1. SrNF (C2/m): r2SCAN calculated energy band gap 1.0 eV
2. ZrP2Se6 (P42/m): HSE06 calculated energy band gap 1.7 eV
3. Na2Sb2SeS3 (C2/m): r2SCAN calculated energy band gap 1.2 eV
4. Ag-Au compound Ag2Au (Cmcm): r2SCAN calculated energy band gap 0.0 eV
5. Mg-Rh compound Mg13Rh (C2/m): r2SCAN calculated energy band gap 0.0 eV
6. kyanite (Al2SiO5): HSE06 calculated energy band gap 7.7 eV; vs lab value: band gap = 9.4 eV (kyanite, 300 K, normal-incidence specular reflectance)
7. strontium vanadium oxide (Sr4V3O10) (I4/mmm): r2SCAN calculated energy band gap 0.0 eV
8. titanium tin platinum selenide (TiSnPt2Se8) (P2/m): HISS calculated energy band gap 0.8 eV
9. LaRu2Si2N (I4/mmm), (100) surface, 4.1 Å film: HSE06 calculated energy band gap 0.0 eV
10. copper cobalt gallium selenide (CuCo4GaSe8) (F-43m): r2SCAN calculated energy band gap 0.4 eV
11. ScAlCO (P63mc): DD-PBE0 calculated energy band gap 2.0 eV
12. BaGe2 (Pnma): HSE06 calculated energy band gap 0.9 eV; vs lab value: band gap = 1.0 eV (orthorhombic)